Calculated properties

crystal, symmetry, functional, remark, result
tetragonal Fe4Al3, "I4/mmm, no. 139", EAM (force field), doubtful: it relaxed to a cell whose proportions differ from the given one's by over 8%, conventional cell volume (14 atoms) 186.0 Å³
tetragonal Cu5Al4, "I4/mmm, no. 139", DFT (r2SCAN), -, unit cell volume 231.5 Å³; number of atoms in the cell 18
orthorhombic PbSn3O4, "Amm2, no. 38", PBE+D3(BJ), -, unit cell volume (16 atoms) 287.6 Å³; volume per atom 17.97 Å³
monoclinic magnesium hafnate, "C2/m, no. 12", DFT (PBE), -, unit cell volume 261.5 Å³; number of atoms in the cell 20